| formula | space group | case | method | remark | result |
|---|---|---|---|---|---|
| BaSm2ZnO5 | Pnma | - | HSEsol | - | formation energy -3.01 eV per atom |
| AsC$_2$SnTi$_4$ | P$\bar{6}$m2 | - | DFT (r2SCAN) | - | volume 14.1 Å^3/atom |
| AlBCu$_2$S$_4$ | I$\bar{4}$ | missing Al atom ($\mathrm{v_{Al}}$), at the chemical potential limit most favorable to the defect | r²SCAN with HSE06 band edges | - | formation energy at the VBM for charge state -3 5.89 eV |
| Rb2Na2SeS | P4mm | - | DFT (r2SCAN) | - | band gap E$_g$ neglecting spin-orbit coupling (r2SCAN) 2.81 eV |
| IrLa$_2$Ni$_3$ | R$\bar{3}$m | - | DFT (r2SCAN) | - | reflectance (λ = 450 nm) 54 %; reflectance (λ = 550 nm) 49 %; reflectance (λ = 633 nm) 54 %; reflectance (λ = 650 nm) 57 % |
| Ga$_2$Pd$_4$ScY | P$\bar{6}$m2 | - | DFT (r2SCAN) | - | V$_{zz}$(Ga) 9.75 ×10²¹ V/m²; electric field gradient asymmetry η at the gallium nucleus 0.00; magnitude of e²qQ/h at the Ga site 40.3 MHz; highest zero-field quadrupole resonance frequency of the Ga nuclei 20.1 MHz |
| Rh2Au3Zn4 | P-3m1 | (11-20) surface, 8.6 Å film | r²SCAN+SOC | - | average DOS within approximately ±0.2 eV of the Fermi level 0.334 states/eV per atom |
| Mg$_4$Pt$_5$Sb$_4$ | R3m | - | DFT (r2SCAN) | - | unscreened intraband plasma energy 4.04 eV; lowest principal unscreened plasma frequency 3.07 eV; lowest volume plasmon energy E$_p$ 15.42 eV; −ε$_1$/ε$_2$ at 633 nm 0.10; solar absorptivity of the opaque material 43 %; VLT (10 nm film) 41 % |
| Pm-3m FeRh(100) on Fd-3m Si(100) | - | - | r²SCAN+rVV10 | - | minimum interfacial distance 2.30 Å; interfacial dipole shift -0.50 eV |
| Li4SeO5 | C2/c | interstitial O, in the growth that favours it most | r²SCAN with HSE06 band edges | - | formation energy at the VBM for charge state +2 1.03 eV; formation energy at the VBM for charge state +1 1.37 eV; formation energy at the VBM for charge state 0 2.87 eV; formation energy at the VBM for charge state -1 5.79 eV; formation energy at the VBM for charge state -2 8.78 eV |
| Ga$_{12}$Ho$_4$Pd | Im$\bar{3}$m | - | DFT (r2SCAN) | - | electron occupation of the 4p subshell per gallium atom 2.0; normalized first moment of the occupied Ga 4p projected density of states about E$_F$ -3.54 eV |
| BTaW | P4/mbm | - | hybrid DFT (HSE06) | without LO-TO splitting | highest phonon wavenumber at q = 0 (without LO–TO splitting) 595 cm⁻¹ |
| Hf3Zr3TiN8 | R-3m | - | DFT (r2SCAN) | metallic, and in good metals electrons carry most of the heat | ratio of bulk to shear moduli (K/G) 1.43; longitudinal speed of sound 7.39 km/s; transverse speed of sound 4.44 km/s; v$_m$ 4.91 km/s; Debye temperature θ$_D$ 638 K; minimum lattice thermal conductivity 1.7 W/(m K) |
| P6/mmm TaB$_2$(0001)/Pbcn BiVO$_4$(010) interface | - | - | r²SCAN+rVV10 with HSE06 band edges | this method failed a lab check: a barrier's change between two metals on one substrate | p-type barrier height 3.22 eV |
| C$_{20}$H$_{44}$Li$_2$N$_4$ | P$\bar{1}$ | - | r²SCAN+rVV10 | - | calculated band-gap energy 3.39 eV |
| AuBa$_2$N | R$\bar{3}$m | - | r²SCAN+rVV10 | - | E(VB) − E(VB−1) 0.26 eV |
| As$_2$AuCuSr$_2$ | P$\bar{6}$m2 | - | hybrid DFT (HSE06) | - | formation energy -0.96 eV per atom |
| Pt2PdSi | Fmmm | - | MACE-MPA-0 (machine-learned potential) | - | minimum optical phonon frequency ω$_{min}$ at the Γ point (imaginary modes negative) -74.40 cm⁻¹ |
| Tl2CdSiTe4 | I-42m | - | hybrid DFT (HSE06) | - | calculated smallest direct band-gap energy E$_g$,dir 1.06 eV |
| PbAl2Se2S2 | Cccm | - | r²SCAN+rVV10 shifted to the HSE06 gap | - | long-wavelength index of refraction 2.58; electronic contribution to the dielectric constant 6.66; refractive index at a wavelength of 589 nm 2.78; Δn (long-wavelength limit) 0.118; 589 nm birefringence 0.193; Abbe number V$_d$ 10 |
| GeMgN$_2$ (100) | P$\bar{4}$m2 | - | r²SCAN+rVV10 | - | surface energy per unit area 2.43 J/m2 |
| Mn$_2$NbO$_{12}$V$_3$ | P1 | - | r²SCAN+U shifted to the HSE06 gap | - | long-wavelength index of refraction 2.37; electronic contribution to the dielectric constant 5.60; refractive index at a wavelength of 589 nm 2.54; Δn (long-wavelength limit) 0.263; 589 nm birefringence 0.350; E$_{onset}$ (direct absorption, α = 1/μm) 2.54 eV |
| CuO$_{12}$V$_5$ | C2 | - | r²SCAN+U | - | hole effective density of states (Nv) at 300 K 9.8e+20 per cm³; separation of the two highest valence bands in the VBM spin channel 0.47 eV; E$_{VBM}$ − E$_{VBM}$(opposite spin) 0.17 eV |
| Cs$_3$I$_8$K$_3$Pb | R$\bar{3}$m | - | r²SCAN+rVV10 | - | Pb–I nearest-neighbor distance 3.26 Å; K–I nearest-neighbor distance 3.50 Å; Cs–I nearest-neighbor distance 3.79 Å |
| Zr2NiAs | Amm2 | - | DFT (r2SCAN) | - | dip position in the reflection spectrum 740 nm; minimum reflectance of the dip 49 % |
| CaNb$_4$O$_{11}$ | P6$_3$22 | - | DFT (r2SCAN) | - | mean LO phonon frequency ω$_{LO}$ 81 meV |
| Nd$_2$(HPO$_3$)$_3$·H$_2$O | P2$_1$/c | - | DFT (r2SCAN) | - | hole effective mass m$_h$* at 8° from [100] 18 m_e; hole effective mass along b 20 m_e |
| MoNb$_3$TiV$_7$ | R3m | - | a learned potential, harmonic, on a structure that the potential relaxed and DFT didn't | - | lowest Γ-point optical phonon frequency from a machine-learned potential (negative if imaginary) 110 cm⁻¹; highest Γ-point phonon frequency without LO-TO splitting (machine-learning potential) 377 cm⁻¹; MLIP-predicted frequency of the softest cell-doubling mode (negative for an unstable mode) 52 cm⁻¹; imaginary soft-mode frequency from an ML potential (most negative value, 0 if none) 0 cm⁻¹; upper limit of the phonon spectrum predicted by an ML potential 377 cm⁻¹; first moment of the normalised phonon DOS from a machine-learned potential 199 cm⁻¹ |
| amorphous Fe76B16Ta8 | - | - | DFT (r2SCAN) | a learned potential made the glass; this method failed its lab check | vibrational thermal conductivity at 300 K 0.77 W/(m K) |
| InLaNi$_2$ | R$\bar{3}$m | - | MS-PBEl | doubtful: it includes the strain energy of another functional's geometry | formation energy -0.36 eV per atom |
| Ge$_4$IrPt$_3$Sr$_2$ | P$\bar{4}$m2 | - | DFT (r2SCAN) | - | avg. Bader vol. (Sr) 17.2 Å3; avg. Bader vol. (Ir) 22.5 Å3; avg. Bader vol. (Pt) 23.8 Å3; avg. Bader vol. (Ge) 16.0 Å3 |
| PoTi | P6$_3$/mmc | - | DFT (r2SCAN) | - | perceptual lightness L* 63; color coordinate a* 0.00; CIELAB b* 0.00; colour coordinate C* (CIELAB) 0.00 |